tetragonal AlInP2(100) [zincblende (110)]/tetragonal Ga2AsP(112) [zincblende (110)] heterointerface, fit 4 by r2SCAN+rVV10 with dielectric-dependent hybrid r2SCAN band edges (remark: not checked against measurements) => valence band discontinuity ΔEv (positive if higher in AlInP2) -0.47 eV, conduction band discontinuity ΔEc (positive if higher in AlInP2) 0.06 eV